Simulation summary

PbZr₁₁N₁₆ (lead zirconium nitride) [Pm]; r2SCAN meta-GGA; volume of the unit cell 352.5 Å³; number of atoms in the cell 28
K₂GaInO₄ (potassium gallium indium oxide) [P2/m]; DFT-LDA; volume of the unit cell 102.4 Å³; number of atoms in the cell 8
γ′-tetracobalt nitride; r2SCAN+rVV10; volume of the unit cell 50.38 Å³; number of atoms in the cell 5; volume per atom 10.08 Å³
tantalum [Im3̄m]; r2SCAN+SOC; volume of the unit cell 36.15 Å³; number of atoms in the cell 2